DFT results

Compound	Space group	Functional	Result
6H-RbMgH$_3$	-	r²SCAN	root-mean-square displacement of rubidium along the c axis at 298 K 0.120 angstrom; 298 K rms displacement ⟨u_⊥c²⟩^(1/2) of rubidium atoms 0.113 angstrom; root-mean-square displacement of magnesium along the c axis at 298 K 0.095 angstrom; 298 K rms displacement ⟨u_⊥c²⟩^(1/2) of magnesium atoms 0.101 angstrom; root-mean-square displacement of hydrogen along the c axis at 298 K 0.161 angstrom; 298 K rms displacement ⟨u_⊥c²⟩^(1/2) of hydrogen atoms 0.163 angstrom
Sc$_2$Au$_2$SnGe	P-4m2	HSE06	calculated bandgap 0.41 eV